Q: What does r2SCAN meta-GGA give for tetragonal Ti8Ta (space group I4/mmm, no. 139)?
A: The Re(ε) at 633 nm is -0.82 and the imaginary permittivity ε″ at 633 nm is 18.

Task: estimate the r2SCAN meta-GGA result for cubic RhIrIn2 (space group Fm-3m, no. 225).
Answer: Re(ε) at 633 nm 0.99 and imaginary permittivity ε″ at 633 nm 16

Q: What does r2SCAN meta-GGA give for orthorhombic Ca5MgGa6 (space group Immm, no. 71)?
A: The Re(ε) at 633 nm is -12 and the imaginary permittivity ε″ at 633 nm is 14.

Q: What does r2SCAN meta-GGA give for FePt2Au (space group R-3m)?
A: The Re(ε) at 633 nm is -13 and the imaginary permittivity ε″ at 633 nm is 20.